compound	space group	case	method	remark	result	experiment
Ba5Sb9	#43	-	r2SCAN+rVV10	-	nearest neighbours (Sb–Sb) 2.80 Å; nearest neighbours (Ba–Sb) 3.38 Å	-
chalcopyrite CuBSe2	-	uniaxial [110] strain of +3%, laterally clamped	PBEsol	-	lowest optical phonon at the zone centre (negative if imaginary) 72.38 cm⁻¹; mean electronic relative permittivity 10.01; long-wavelength refractive index (mean over directions) 3.164	-
ordered Cd0.75Zn0.25Te	#160	-	Stillinger-Weber (force field)	-	shear modulus (Hill average) 20.01 GPa; Young's modulus (Hill average) 52.38 GPa; elastic constant C11 77.78 GPa; elastic constant C12 33.37 GPa; elastic constant C13 29.00 GPa; elastic constant C33 73.59 GPa	-
film of cubic VN(100) on perovskite LaLuO3(100)	-	-	r2SCAN+rVV10 with HSE06 band edges	this method failed a lab check: a barrier's change between two metals on one substrate	electron barrier 3.04 eV; hole barrier 3.51 eV	-
MgSiO3	#12	(001)-plane biaxial strain: +0.8%	PBEsol	-	lowest optical phonon at the zone centre (negative if imaginary) 147.6 cm⁻¹; mean lattice thermal conductivity at 300 K 23.49 W/(m K); mean lattice thermal conductivity at 300 K with a single isotope of each element 23.90 W/(m K)	unstrained MgSiO3 (enstatite, Pbca): thermal conductivity = 4.5 W/(m K) (298 K, average of literature measurements, mostly 20-35 C)
Ru4InSn6	I-42m	119Sn Mössbauer spectrum	r2SCAN	-	mean isomer shift against CaSnO3 or SnO2 1.95 mm/s	-
ScLaO2Te	#63	-	r2SCAN	-	volume 20 Å³/atom	-
NbLiCsCl6	#163	-	HSE06	-	calculated band gap 1.7 eV	-
Rh(001) on HfSiO4(100) (zircon structure)	-	-	r2SCAN+rVV10	-	spacing 1.92 Å	-
In3Cd2Co2Sc4	#10	(001) face	r2SCAN	-	work function 3.9 eV	-
tetragonal WO3(001) covered by tetragonal SrMoO4(001)	-	-	r2SCAN+rVV10 with HSE06 band edges	-	valence offset (film less substrate) -0.224 eV; conduction offset (film less substrate) 3.29 eV	-
Ba2KRbBr6	#146	-	r2SCAN+rVV10	-	energy above hull 87 meV/atom; cohesive energy 3.75 eV/atom; density 3.44 g/cm³	-
beta-MgMoO4	C2/m	Au substituting for Mg (site 2 of 2), 1 in 4	LDA	-	calculated gap between filled and empty levels 0.373 eV	-
BaTiV2O8	C2/m	holes	r2SCAN + spin-orbit coupling	-	Seebeck coefficient at 900 K (doping 1e+18 per cm³) 787 μV/K; Seebeck coefficient at 900 K (doping 1e+19 per cm³) 588 μV/K; Seebeck coefficient at 900 K (doping 1e+20 per cm³) 390 μV/K; Seebeck coefficient at 900 K (doping 1e+21 per cm³) 197 μV/K	-
Bi2O2(SeO4)	Ccce	(011) surface, ending in O over Bi, from the bulk band edges	r2SCAN	-	surface ionization energy 6.7 eV	-
Al4Co8Nb3Hf	#221	-	MACE-MPA-0 (machine-learned potential)	-	lowest optical phonon at the zone centre (negative if imaginary) 94.26 cm⁻¹	-
VAlCe3S7	#173	calculated at 600 K	r2SCAN	-	median free path (heat carriers) 15 nm; median speed (heat carriers) 2.2 km/s; median lifetime (heat carriers) 5.9 ps	-
Hf4CN3	#166	-	r2SCAN	-	states at the Fermi level per eV per atom of its element (Hf 5d) 0.41; states at the Fermi level per eV per atom of its element (C 2p) 0.090; states at the Fermi level per eV per atom of its element (N 2p) 0.10	-
CrFePd8Au2	Fmmm	-	PET-OMat-S (machine-learned potential)	not the ground state	shear modulus (Hill average) 47.48 GPa; Young's modulus (Hill average) 127.4 GPa; highest zone-centre vibration of the computed cell 206.5 cm⁻¹; energy of mixing from FePd4Au and CrPd4Au in the Pmmm structure 2.576 meV/atom; Poisson's ratio (Hill average) 0.342; longitudinal speed of sound in a polycrystal 4.021 km/s	-
InRhNiMn	#216	-	r2SCAN	-	permittivity at 633 nm (ε1) -2.5; permittivity at 633 nm (ε2) 15	-
In3ZnMg6	#11	-	r2SCAN	-	mean Bader basin volume (Mg) 9.0 Å³; mean Bader basin volume (Zn) 33.4 Å³; mean Bader basin volume (In) 42.7 Å³	-
SrCaNF	#160	-	PET-MAD-S 1.6 (machine-learned potential)	-	lowest optical phonon at the zone centre (negative if imaginary) 89.00 cm⁻¹	-
GaAu3Mg2	#164	-	r2SCAN	-	interband ε2 (0.5 eV) 105; interband ε2 (0.75 eV) 70; interband ε2 (1 eV) 45; interband ε2 (1.25 eV) 32; interband ε2 (1.5 eV) 34; interband ε2 (2 eV) 24	-
Hf2CuGe2	C2/m	(010) surface, 7.6 Å film	HSE06	-	density of states within about 0.2 eV of the Fermi level 0.495 states/eV per atom	-